Calculated properties

1. Zr16Cd5Ga5N8 (space group P-6m2): r²SCAN magnetic moment 0.00 μB/formula unit
2. CoRh (space group P-3m1): GGA-PBEsol (remark: another spin order may be lower) net magnetic moment per f.u. 1.75 μB
3. F3Pb (space group R-3m): r²SCAN total magnetic moment per formula unit 0.00 μB
4. CoH3Sc (space group Cmcm): r²SCAN total magnetic moment 0.00 μB per formula unit
5. rock salt strontium telluride: r²SCAN magnetic moment 0.00 μB/formula unit
6. H3RhTb (space group Cmcm): r²SCAN (remark: 4f moments left out) magnetic moment 0.00 μB/formula unit
7. CrFeO3 (space group Cmc21): r2SCAN+U magnetic moment 0.00 μB/formula unit
8. O4TiV (space group I-4m2): GGA-PBE net magnetic moment per f.u. 0.99 μB
9. Al5MoRu6 (space group Immm): r²SCAN net moment 0.00 μB/formula unit
10. Ba5Ge2N6 (space group C2/c): HSE06 magnetic moment per formula unit 0.00 μB
11. Ge2P4Sr3 (space group P21/c): r2SCAN+rVV10 total spin moment 0.00 μB/formula unit
12. P5Ti2V3 (space group Cmcm): r2SCAN+rVV10 net magnetic moment 0.00 μB/formula unit
13. CoRu9 (space group P-6m2): r²SCAN (remark: another spin order may be lower) magnetic moment 1.78 μB per formula unit
14. Ca4CdO5 (space group I4/m): HSEsol total spin moment per formula unit 0.00 μB
15. BHf3Nb3Sn2 (space group P-62m): r²SCAN total magnetic moment 0.00 μB per formula unit
16. beryllium telluride (BeTe) (space group P42/mnm): r2SCAN+rVV10 total magnetic moment 0.00 μB/formula unit
17. Cs2F6LiLu (space group P-3m1): HSE06 magnetic moment per formula unit 0.00 μB
18. As2Au2CaSr (space group P-3m1): r²SCAN total spin moment 0.00 μB per formula unit
19. PTeI (space group P63mc): vdW-DF3-opt2 total spin moment 0.00 μB per formula unit
20. antiperovskite Fe3NRh (space group Pm-3m): GGA-PBE magnetic moment 8.76 μB per formula unit
21. RbLuSe2 (space group R-3m): r2SCAN+rVV10 magnetic moment per formula unit 0.00 μB
22. Cl4CuGa (space group P-42c): HSE06 total spin moment per formula unit 0.00 μB
23. AlCoNbRu (space group F-43m): HSE06 (remark: other calculations of this phase find no net moment) net moment 1.0 μB/formula unit
24. Hf6NO (space group R-3): r2SCAN+rVV10 magnetic moment 0.00 μB/formula unit
25. thallium hexafluorosilicate (Tl2SiF6) (space group P63mc): r²SCAN net moment per formula unit 0.00 μB
26. Bi2FeY6 (space group P-62m): HSE06 net magnetic moment 0.68 μB per formula unit
27. Pu3Rb3Se8Tl (space group R-3m): r2SCAN+rVV10 magnetic moment 13.82 μB per formula unit
28. Ba2Al3Ge (space group Pmm2): r²SCAN net magnetic moment 0.00 μB per formula unit
29. Ir5Mn (space group Cmmm): HSE06 magnetic moment per formula unit 2.16 μB
30. rhombohedral Ba2BiO6Sb: r²SCAN magnetic moment 0.00 μB/formula unit
31. K2O3Rb2 (space group C2/m): r2SCAN+rVV10 total magnetic moment 0.00 μB per formula unit
32. AgCaTi5 (space group P6/mmm): r²SCAN total magnetic moment 0.00 μB/formula unit